Computed values

hexagonal VB2(10-12) on a tetragonal NiF2(100) substrate; r2SCAN+rVV10; shortest interatomic distance across the interface: 1.93 angstrom; interface dipole potential step ΔV: -1.91 eV
cubic Ca(100) on a tetragonal WO3(001) substrate; r2SCAN+rVV10; shortest interatomic distance across the interface: 2.24 angstrom; interface dipole potential step ΔV: -3.12 eV
tetragonal YSi2(001) on a rhombohedral LaAlO3(01-12) substrate; r2SCAN+rVV10; shortest interatomic distance across the interface: 1.67 angstrom
cubic VN(100) on a rhombohedral Sb2Te3(0001) substrate; r2SCAN+rVV10; shortest interatomic distance across the interface: 3.03 angstrom; interface dipole potential step ΔV: -0.604 eV